First-principles data

When Mn<sub>5</sub>H<sub>2</sub>F<sub>8</sub> in Pmn2<sub>1</sub>, orthorhombic is calculated with r²SCAN+U, the magnetic moment is 5.00 μB/formula unit.
When Fe2Sc4SiGe3 in Cm is calculated with DFT-r2SCAN (remark: another spin order may be lower), the net moment per formula unit is 2.97 μB.
When Co2CuIn in P3m1 is calculated with PW91 (remark: another spin order may be lower), the total magnetic moment is 3.30 μB per formula unit.
When CdAuS2 in Cmmm is calculated with DFT-r2SCAN, the magnetic moment is 0.00 μB per formula unit.
When B<sub>2</sub>C<sub>2</sub>O<sub>7</sub> in R32, rhombohedral is calculated with DFT-r2SCAN, the total magnetic moment is 0.00 μB per formula unit.
We ran DFT-r2SCAN on Sc<sub>2</sub>PdGe in P2<sub>1</sub>/m, monoclinic and found that its net moment is 0.00 μB/formula unit.
When C<sub>10</sub>H<sub>14</sub>CoN<sub>2</sub>O<sub>10</sub>P<sub>2</sub> in P2<sub>1</sub>/c, monoclinic is calculated with r²SCAN+rVV10, the magnetic moment per formula unit is 3.00 μB.
When Y<sub>4</sub>RhAl<sub>3</sub> in Pmm2, orthorhombic is calculated with DFT-r2SCAN, the total magnetic moment is 0.55 μB per formula unit.